First-principles data

CdZn3Si4As8 (P-4)
functional: hybrid DFT (HSE06)
volume of the conventional unit cell: 356.0 Å³
number of formula units Z: 1
volume per atom: 22.25 Å³

monoclinic In$_3$GaPSb$_3$ (Cm)
functional: MACE-MPA-0 (machine-learned potential)
volume of the conventional unit cell: 512.4 Å³
number of formula units Z: 2
volume per atom: 32.03 Å³

hexagonal Ti$_2$NSb (P6$_3$/mmc)
functional: DFT (r2SCAN)
volume of the conventional unit cell (8 atoms): 116.0 Å³
volume per atom: 14.51 Å³

Ag7Zn2Ga2 (Imm2)
functional: DFT (PBEsol)
volume of the conventional unit cell (Z = 2): 356.7 Å³
volume per atom: 16.21 Å³

triclinic CsSnS$_3$ (P$\bar{1}$)
functional: PET-OMat-S (machine-learned potential)
volume of the conventional unit cell: 341.2 Å³
number of atoms in the cell: 10
volume per atom: 34.12 Å³

monoclinic CaZn$_3$O$_4$ (Cm)
functional: DFT (PBEsol)
volume of the conventional unit cell (16 atoms): 208.8 Å³

trigonal Sr$_3$S$_2$Se (P$\bar{3}$m1)
functional: revTPSS
volume of the conventional unit cell: 172.1 Å³
number of atoms in the cell: 6

cubic Fe$_2$Co$_{21}$B$_6$ (Fm$\bar{3}$m)
functional: DFT (PBE)
volume of the conventional unit cell (Z = 4): 1129 Å³

tetragonal Au$_2$AlBSe$_4$ (I$\bar{4}$)
functional: DFT (r2SCAN)
volume of the conventional unit cell: 343.9 Å³
number of atoms in the cell: 16

Ga (Imma)
functional: DFT (r2SCAN)
volume of the conventional unit cell: 227.9 Å³
number of atoms in the cell: 12

LaCuSi (P63/mmc)
functional: DFT (r2SCAN)
volume of the conventional unit cell: 129.1 Å³
number of formula units Z: 2

NaCa2NiCl3 (P4/mmm)
functional: r2SCANh
volume of the conventional unit cell: 174.2 Å³
number of formula units Z: 1

monoclinic Hf$_4$AgCu (C2/m)
functional: PET-MAD-S 1.6 (machine-learned potential)
volume of the conventional unit cell: 233.5 Å³
number of formula units Z: 2
volume per atom: 19.46 Å³

AuBr2Cs (C2/c)
functional: r2SCAN+rVV10
volume of the conventional unit cell (Z = 4): 581.4 Å³

rhombohedral Hf$_2$Re$_3$Fe (R$\bar{3}$m)
functional: DFT (r2SCAN)
volume of the conventional unit cell (hexagonal axes): 296.2 Å³
number of atoms in the cell: 18

monoclinic Cs$_2$LiAgTiTe$_4$ (P2)
functional: PET-MAD-S 1.6 (machine-learned potential)
volume of the conventional unit cell (9 atoms): 327.5 Å³
volume per atom: 36.39 Å³

monoclinic RbNa$_3$Lu$_4$Hf$_2$O$_{12}$ (C2/m)
functional: DFT (r2SCAN)
volume of the conventional unit cell (44 atoms): 693.4 Å³

HfMn2Sb2 (I4/mmm)
functional: DFT (LDA)
volume of the conventional unit cell (Z = 2): 179.0 Å³

rhombohedral strontium metasilicate (SrSiO$_3$) (R$\bar{3}$)
functional: DFT (PBEsol)
volume of the conventional unit cell (hexagonal axes, Z = 6): 347.6 Å³

orthorhombic YCoIr$_4$ (Cmmm)
functional: PET-OMat-S (machine-learned potential)
volume of the conventional unit cell: 199.2 Å³
number of formula units Z: 2

Ti2Sn (P63/mmc)
functional: DFT (PBE)
volume of the conventional unit cell (6 atoms): 112.2 Å³

L12 Fe$_3$Ni
functional: PET-OMat-S (machine-learned potential)
volume of the conventional unit cell (Z = 1): 41.78 Å³

stannite copper cadmium tin sulfide
functional: DFT (PBEsol)
volume of the conventional unit cell (Z = 2): 331.2 Å³
volume per atom: 20.70 Å³

Sc2PdSi2 (P4/mbm)
functional: r2SCAN+D3(BJ)
volume of the conventional unit cell: 166.2 Å³
number of formula units Z: 2

Pb4HgS3Se2 (I4mm)
functional: hybrid DFT (HSE06)
volume of the conventional unit cell: 535.1 Å³
number of atoms in the cell: 20

rhombohedral La$_4$Zn$_2$Al (R$\bar{3}$m)
functional: DFT (PBEsol)
volume of the conventional unit cell (hexagonal axes): 575.1 Å³
number of atoms in the cell: 21

orthorhombic Co$_4$SiV (Pmc2$_1$)
functional: DFT (PBEsol)
volume of the conventional unit cell: 126.1 Å³
number of formula units Z: 2

tetragonal Si$_3$C$_2$Ge (I$\bar{4}$m2)
functional: PET-MAD-S 1.6 (machine-learned potential)
volume of the conventional unit cell: 157.4 Å³
number of formula units Z: 2
volume per atom: 13.11 Å³

tetragonal ZrWGe (P4/nmm)
functional: mBEEF
volume of the conventional unit cell: 103.7 Å³
number of formula units Z: 2
volume per atom: 17.29 Å³

norsethite BaMgC$_2$O$_6$ (R$\bar{3}$m)
functional: MACE-MPA-0 (machine-learned potential)
volume of the conventional unit cell (hexagonal axes): 383.1 Å³
number of formula units Z: 3
volume per atom: 12.77 Å³

BeSi4O9 (C2)
functional: hybrid DFT (HSE06)
volume of the conventional unit cell: 748.2 Å³
number of atoms in the cell: 56

orthorhombic Mo$_2$CuNi (Pmm2)
functional: OFR2
volume of the conventional unit cell (Z = 1): 52.41 Å³